Ca4GeSb [C2/c] | r2SCAN | distance to the convex hull: 102 meV/atom | cohesive energy: 3.25 eV per atom | density of states at the Fermi energy: 0.23 per eV per atom | bare Sommerfeld coefficient: 3.30 mJ/(mol K²) | density: 3.12 g/cc | E<sub>form</sub> (SOC): -0.792 eV per atom
sodium manganese pyrophosphate (Na2MnP2O7) [P-1] | r2SCAN+U | lattice vibrational entropy at 50 K: 23 J/(mol K) | lattice vibrational entropy at 100 K: 72 J/(mol K) | lattice vibrational entropy at 200 K: 168 J/(mol K) | lattice vibrational entropy at 298 K: 244 J/(mol K) | lattice vibrational entropy at 600 K: 410 J/(mol K) | lattice vibrational entropy at 1000 K: 551 J/(mol K)
SrAgP [P6<sub>3</sub>/mmc] | r2SCAN | heat capacity at constant volume (50 K): 29.7 J/(mol K) | heat capacity at constant volume (100 K): 53.1 J/(mol K) | heat capacity at constant volume (200 K): 67.5 J/(mol K) | heat capacity at constant volume (298 K): 71.4 J/(mol K) | heat capacity at constant volume (600 K): 73.8 J/(mol K) | heat capacity at constant volume (1000 K): 74.4 J/(mol K)
CaMg<sub>2</sub>MnSe<sub>4</sub> [I4/mmm] | r2SCAN | heat capacity at constant volume (50 K): 68.0 J/(mol K) | heat capacity at constant volume (100 K): 138.4 J/(mol K) | heat capacity at constant volume (200 K): 180.0 J/(mol K) | heat capacity at constant volume (298 K): 190.4 J/(mol K) | heat capacity at constant volume (600 K): 196.8 J/(mol K) | heat capacity at constant volume (1000 K): 198.4 J/(mol K)
LaRh<sub>3</sub>Sn<sub>2</sub> [Imma] | r2SCAN | distance to the convex hull: 49 meV/atom | cohesive energy: 5.18 eV per atom | density of states at the Fermi energy: 0.18 per eV per atom | bare Sommerfeld coefficient: 2.52 mJ/(mol K²) | density: 9.40 g/cc | E<sub>form</sub> (SOC): -0.711 eV per atom
Rh<sub>3</sub>Sn [I4/mmm] | PBEsol+DMFT | electronic heat capacity coefficient: 19.236 mJ/(mol K²)
La<sub>6</sub>Ag<sub>3</sub>Au [P2<sub>1</sub>/m] | r2SCAN | distance to the convex hull: 27 meV/atom | cohesive energy: 3.89 eV per atom | density of states at the Fermi energy: 0.88 per eV per atom | bare Sommerfeld coefficient: 20.7 mJ/(mol K²) | density: 7.55 g/cc | E<sub>form</sub> (SOC): -0.333 eV per atom
Ru<sub>4</sub>Co [R-3m] | PBEsol+DMFT | electronic heat capacity coefficient: 20.625 mJ/(mol K²)